Calculated properties

1. PbZnY (space group No. 194), -2.25% biaxial strain in the (11-20) plane: WC theoretical electronic band gap 0.0 eV
2. C14H18CdO12S2 (space group P-1): r2SCAN+rVV10 closest H–O contact distance 0.98 angstrom, closest H–C contact distance 1.08 angstrom, closest C–O contact distance 1.23 angstrom, closest C–C contact distance 1.38 angstrom, closest O–S contact distance 1.51 angstrom, closest Cd–O contact distance 2.27 angstrom
3. SiC (space group No. 62): r2SCAN meta-GGA m*_DOS,e 0.65 m₀, hole density-of-states effective mass 1.88 m₀, smallest splitting between the lowest and next conduction bands near the conduction band minimum 0.00 eV, effective electron mass m_n* in the direction of lowest mass 0.29 m₀, largest principal value of the conduction-band effective mass tensor 0.50 m₀, magnitude of the exchange splitting of the conduction band edge 0.00 eV; vs experiment: SiC (phase not stated): electron mass = 0.6 m_e
4. Be₂Ir (space group No. 63): r2SCAN meta-GGA real part of the dielectric function at 633 nm 4.2, imaginary part of the dielectric constant at a wavelength of 633 nm 15
5. IrCo5Ni (space group Cm): SOGGA theoretical electronic band gap 0.0 eV
6. InAu₂Ba₈ (space group No. 12): r2SCAN meta-GGA spontaneous magnetization 0.00 T, DOS spin polarization at E_F -1 %
7. orthorhombic CoMnSi (space group No. 62), dilute limit of Se doping: r2SCAN meta-GGA (remark: it replaces Si; with a chemical potential of -0.52 eV for the replaced atom) heat of solution ΔH_sol from the pure element 0.83 eV
8. copper gallium diselenide (101) [I-42d] covered by SrZnF₄(101) [I4₁/a]: r2SCAN+rVV10 ideal work of separation (W_sep) 0.82 J m⁻², smallest cross-interface atomic separation 1.83 angstrom, interfacial dipole 0.19 eV
9. TaFeCoZn (space group F-43m): r2SCAN meta-GGA occupation n_3d per Zn atom 9.9, centroid of the occupied Zn 3d PDOS (E_F = 0) -7.10 eV
10. PbZn5Se6 (space group P3m1): r2SCAN meta-GGA ρ_calc 5.609 g/cm³, average nearest-neighbor distance ⟨d_NN⟩ 2.491 angstrom, a 4.040 angstrom, c 21.11 angstrom, average distance from the Se site to the atoms in its nearest-neighbour shell 2.464 angstrom
11. MoW₃Se₆S₂ (space group No. 156), conduction electrons: HSE06+SOC S (900 K, doping 1e+18 cm⁻³) -381 uV/K, S (900 K, doping 1e+19 cm⁻³) -329 uV/K, S (900 K, doping 1e+20 cm⁻³) -140 uV/K
12. KRbCsI₃ (space group No. 11): r2SCAN+rVV10 magnitude of C_Q(Rb) 5.51 MHz, highest Rb NQR frequency 2.79 MHz, principal component of the electric field gradient at the potassium site 1.42 ×10²¹ V/m², (V_xx − V_yy)/V_zz at the K site 0.22, magnitude of C_Q(K) 2.08 MHz, highest K NQR frequency 1.05 MHz